DFT results

According to r²SCAN+D3(BJ), C4Cl4S3 (P-1) has a cell volume V (Z = 2) of 456.0 Å³ and a volume per atom of 20.73 Å³. According to BEEF-vdW, MoGeSi (I4mm) has a cell volume V of 86.78 Å³ and a number of atoms in the cell of 6. According to HISS, ZrTi2C3 (Immm) has a cell volume V (Z = 2) of 131.2 Å³. According to HSE06+D3, LuSeBr (Pmmn) has a cell volume V (Z = 2) of 168.6 Å³. At the hybrid DFT (HSE06) level, Rh3Ti5 (Im-3m) shows a cell volume V (Z = 2) of 236.4 Å³. At the HISS level, Ga2Pd5Mg (I4/mmm) shows a cell volume V of 237.8 Å³, a number of formula units Z of 2 and a volume per atom of 14.86 Å³. At the MACE-MPA-0 (machine-learned potential) level, SnPbSSe (Pmm2) shows a cell volume V (Z = 1) of 113.5 Å³. At the r²SCAN+rVV10 level, Th2Os (P6/mmm) shows a cell volume V of 172.3 Å³ and a number of formula units Z of 2. At the PBE+D3(BJ) level, WMoNbS6 (P1) shows a cell volume V (9 atoms) of 157.0 Å³ and a volume per atom of 17.44 Å³. According to WC, AlWBa2O6 (Fm-3m) has a cell volume V of 495.9 Å³ and a number of formula units Z of 4. According to DFT (r2SCAN), half-Heusler titanium cobalt antimonide has a cell volume V of 200.5 Å³ and a number of formula units Z of 4. According to MACE-MPA-0 (machine-learned potential), PdPtSi2 (P21/m) has a cell volume V (Z = 2) of 119.8 Å³. At the RPBE level, bcc iron shows a cell volume V of 23.62 Å³ and a number of atoms in the cell of 2. At the SevenNet-l3i5 (machine-learned potential) level, Al4N2PAs (I-42m) shows a cell volume V (16 atoms) of 243.7 Å³. At the DFT (r2SCAN) level, Sc4AsPSe2 (P2/m) shows a cell volume V (Z = 1) of 160.5 Å³. At the rMS-RPBEl level, Hf3Zr3Ge2Si (P-62m) shows a cell volume V of 176.6 Å³ and a number of formula units Z of 1. At the PET-OMAD-S+D3(BJ) (machine-learned potential) level, SnAg2S2Te (Cmc21) shows a cell volume V of 606.1 Å³ and a number of formula units Z of 4. According to SevenNet-0 (machine-learned potential), NbTiBa2O6 (P4/mmm) has a cell volume V (Z = 1) of 137.9 Å³ and a volume per atom of 13.79 Å³. At the mBEEF level, AlNi2 (Pnma) shows a cell volume V of 133.1 Å³, a number of formula units Z of 4 and a volume per atom of 11.10 Å³. At the DFT (PBE) level, LaNiC2 (Amm2) shows a cell volume V (Z = 2) of 112.0 Å³. At the SevenNet-0 (machine-learned potential) level, Ga4N3F3 (C2) shows a cell volume V of 222.0 Å³ and a number of formula units Z of 2. At the DFT (PBE) level, GaMn6DyGe5 (P-6m2) shows a cell volume V of 189.3 Å³ and a number of formula units Z of 1. At the r²SCAN+rVV10 level, ScTlNa2Br6 (R3) shows a cell volume V (hexagonal axes, 30 atoms) of 925.2 Å³. According to DFT (PBE), GeGaSbS4 (I-4m2) has a cell volume V of 298.7 Å³, a number of formula units Z of 2 and a volume per atom of 21.34 Å³. At the DFT (PBEsol) level, Cs2Rb2KCuSb2 (R-3m) shows a cell volume V (hexagonal axes, Z = 3) of 949.3 Å³ and a volume per atom of 39.55 Å³. According to r²SCAN+U, Pd3CuAg3O8 (C2/m) has a cell volume V (30 atoms) of 411.0 Å³. At the PW91 level, AgKBr2 (P-3m1) shows a cell volume V of 122.1 Å³ and a number of atoms in the cell of 4. According to DFT (PBEsol), AlSc2YN4 (Cm) has a cell volume V (Z = 2) of 182.4 Å³. At the r²SCAN-L level, CuAu2Sb (Pmmm) shows a cell volume V of 82.85 Å³ and a number of formula units Z of 1. According to r²SCAN-L, Mo4TaW (Cmmm) has a cell volume V (12 atoms) of 194.2 Å³. At the DFT (PBE) level, BaLu2In3 (I4/mmm) shows a cell volume V (Z = 4) of 809.8 Å³ and a volume per atom of 33.74 Å³. At the DFT (r2SCAN) level, ScYO2H2 (P-4m2) shows a cell volume V (12 atoms) of 131.8 Å³.